Within DFT (PBEsol), Nb2B (P-3m1) is found to have an atomic volume of 14.4 Å³/atom.